Computed values

- strontium gallium arsenide SrGa₂As₂ in P2/m, Se incorporated on the As sublattice, 2n site at (0.26, 0.5, 0.53), growth conditions most favorable to the defect: r2SCAN with HSE06 band edges formation energy E_f of the defect with charge +1 for a Fermi level at the top of the valence band 1.18 eV, formation energy E_f of the defect with charge 0 for a Fermi level at the top of the valence band 2.00 eV, formation energy E_f of the defect with charge -1 for a Fermi level at the top of the valence band 2.83 eV
- barium uranium nickel arsenide BaUNi₂As₂ in P3̄m1: r2SCAN computed band gap with SOC 0.00 eV
- PuICl in P3m1: r2SCAN+rVV10 ε1 at 633 nm 2.7, ε″(633 nm) 1.6
- Hf2Mn7 in C2/m: r2SCAN (ρλ)_max (worst transport axis) 40.6 ×10⁻¹⁶ Ω m², current spin polarization 30 %